## cubic Rb2NaAlH6 in Fm-3m
LAK results
ΔEf: -0.37 eV atom⁻¹

## orthorhombic K2CaTiO4 in Pmn2_1
r2SCAN results
ΔEf: -2.71 eV atom⁻¹

## tetragonal LiBeAs in P4/nmm
r2SCAN results
ΔEf: -0.60 eV atom⁻¹

## rhombohedral Al5N4Sb in R3m
r2SCAN results
ΔEf: -1.16 eV atom⁻¹

## Ge5Te3 in R3m
r2SCAN+rVV10 results
ΔEf: 0.04 eV atom⁻¹

## orthorhombic Rb2NiP2 in Cmcm
r2SCAN+rVV10 results
ΔEf: -0.56 eV atom⁻¹

## Ba3Bi2TeO9 in P-3c1
PBE+D3 results
ΔEf: -2.00 eV atom⁻¹

## Ca2Pd2In in Cmmm
r2SCAN results
ΔEf: -0.70 eV atom⁻¹

## monoclinic Sb2AsO2 in C2/m
rev-vdW-DF2 results
ΔEf: -0.84 eV atom⁻¹

## hexagonal TaNbVN3 in P-6
RPA@r2SCAN results
ΔEf: -1.11 eV atom⁻¹

## MnFe2Al3 in P4/mmm
r2SCAN results
remark: doubtful: it relaxed to a cell whose proportions differ from the given one's by over 8%
ΔEf: -0.20 eV atom⁻¹

## rhombohedral ScTi2W3C6 in R3m
PBEsol results
ΔEf: -0.54 eV atom⁻¹